DFT results

Compound & Space group & Method & Remark & Result \\
\hline
wurtzite mercury(II) telluride & P6$_3$mc & PBE & - & unit-cell volume (4 atoms) 147.7 Å³; volume per atom 36.93 Å³ \\
NaAsS2 & C2/c & HSE06 & - & unit-cell volume (Z = 4) 364.8 Å³ \\
Al$_2$LuO$_6$Y & P4/mmm & PBEsol & - & unit-cell volume (10 atoms) 98.60 Å³; volume per atom 9.860 Å³ \\
CoCrCu$_2$O$_4$ & C2/m & r2SCAN & - & unit-cell volume 164.3 Å³; number of formula units Z 2 \\
L10 FeNi & P4/mmm & PET-OMat-S (machine-learned potential) & not the ground state & unit-cell volume 22.38 Å³; number of formula units Z 1 \\
Co$_5$Y & P6/mmm & r2SCAN & - & unit-cell volume (Z = 1) 82.38 Å³ \\
Ga$_2$MnZr$_6$ & P$\bar{6}$2m & r2SCAN & - & unit-cell volume 182.2 Å³; number of atoms in the cell 9 \\
zinc-blende cadmium(II) selenide & F$\bar{4}$3m & r2SCAN & - & unit-cell volume 231.3 Å³; number of formula units Z 4 \\
FeNbS$_2$Te$_2$ & P$\bar{6}$m2 & rev-vdW-DF2 & - & unit-cell volume 125.6 Å³; number of formula units Z 1 \\
ordered Cs$_{0.5}$Na$_{2.5}$Bi & P3m1 & HSE03 & - & unit-cell volume 301.3 Å³; number of atoms in the cell 8 \\
HfIr$_2$Si$_2$ & P$\bar{3}$m1 & r2SCAN & - & unit-cell volume (5 atoms) 84.95 Å³ \\
Au$_4$RbSb$_{12}$ & Im$\bar{3}$ & r²SCAN+rVV10 & - & unit-cell volume 943.5 Å³; number of atoms in the cell 34 \\